Calculated properties

Formula & Space group & Functional & Remark & Computed minimum direct band gap [eV] \\
\hline
cubic Sm$_2$MgS$_4$ & Fd$\bar{3}$m & GGA-PBE & 4f levels left out & 1.57 \\